According to r²SCAN+rVV10, MnSbSe₄ (P2/m) has a vibrational entropy at 50 K of 28.2 J/(mol K), a vibrational entropy at 100 K of 83.4 J/(mol K), a vibrational entropy at 200 K of 168.6 J/(mol K), a vibrational entropy at 298 K of 224.4 J/(mol K), a vibrational entropy at 600 K of 326.4 J/(mol K) and a vibrational entropy at 1000 K of 402.0 J/(mol K).
According to DFT (r2SCAN), SiB3 (Imma) has a vibrational entropy at 50 K of 0.4 J/(mol K), a vibrational entropy at 100 K of 4.0 J/(mol K), a vibrational entropy at 200 K of 17.6 J/(mol K), a vibrational entropy at 298 K of 34.4 J/(mol K), a vibrational entropy at 600 K of 82.4 J/(mol K) and a vibrational entropy at 1000 K of 127.6 J/(mol K).
According to r²SCAN+rVV10, zinc-blende manganese telluride (MnTe) has a vibrational entropy at 50 K of 17.6 J/(mol K), a vibrational entropy at 100 K of 38.0 J/(mol K), a vibrational entropy at 200 K of 67.0 J/(mol K), a vibrational entropy at 298 K of 85.8 J/(mol K), a vibrational entropy at 600 K of 119.8 J/(mol K) and a vibrational entropy at 1000 K of 145.2 J/(mol K). As measured, MnTe (P63/mmc) has a standard entropy of 22.4 cal/(mol K) (298 K).
According to DFT (r2SCAN), K3DySi2O7 (P63/mcm) has a vibrational entropy at 50 K of 25 J/(mol K), a vibrational entropy at 100 K of 90 J/(mol K), a vibrational entropy at 200 K of 205 J/(mol K), a vibrational entropy at 298 K of 294 J/(mol K), a vibrational entropy at 600 K of 484 J/(mol K) and a vibrational entropy at 1000 K of 638 J/(mol K).
At the DFT (r2SCAN) level, CaMgSn (Pnma) shows a vibrational entropy at 50 K of 11.1 J/(mol K), a vibrational entropy at 100 K of 37.2 J/(mol K), a vibrational entropy at 200 K of 78.9 J/(mol K), a vibrational entropy at 298 K of 106.8 J/(mol K), a vibrational entropy at 600 K of 157.8 J/(mol K) and a vibrational entropy at 1000 K of 195.6 J/(mol K).
At the DFT (r2SCAN) level, cubic thoria (ThO2) shows a vibrational entropy at 50 K of 4.8 J/(mol K), a vibrational entropy at 100 K of 17.4 J/(mol K), a vibrational entropy at 200 K of 44.1 J/(mol K), a vibrational entropy at 298 K of 66.6 J/(mol K), a vibrational entropy at 600 K of 113.4 J/(mol K) and a vibrational entropy at 1000 K of 150.6 J/(mol K). Experiment gives it a standard entropy of 65.2 J/(mol K) (cubic, 298 K).
According to r²SCAN+rVV10, ZnAl2Te4 (I-4) has a vibrational entropy at 50 K of 44.1 J/(mol K), a vibrational entropy at 100 K of 107.8 J/(mol K), a vibrational entropy at 200 K of 201.6 J/(mol K), a vibrational entropy at 298 K of 264.6 J/(mol K), a vibrational entropy at 600 K of 382.9 J/(mol K) and a vibrational entropy at 1000 K of 471.1 J/(mol K).
At the DFT (r2SCAN) level, Al₄As₂O₉ (Pbam) shows a vibrational entropy at 50 K of 8 J/(mol K), a vibrational entropy at 100 K of 38 J/(mol K), a vibrational entropy at 200 K of 125 J/(mol K), a vibrational entropy at 298 K of 212 J/(mol K), a vibrational entropy at 600 K of 420 J/(mol K) and a vibrational entropy at 1000 K of 597 J/(mol K).